{"compound": "FePt2Ni5", "space_group": "Cmmm", "system": "neutral Pt on the Ni site (site 1 of 3), 32-atom supercell", "method": "r2SCAN meta-GGA", "DOS within ~0.4 eV of EF [states/eV per atom]": 0.886, "degree of spin polarisation around EF [%]": -62.53, "total spin moment per cell [μ_B]": 30.37, "maximum local spin moment [μ_B]": 3.234}
{"compound": "α′-Ag3In", "space_group": "Pm-3m", "method": "DFT-LDA", "remark": "doubtful", "DOS within ~0.4 eV of EF [states/eV per atom]": 0.329}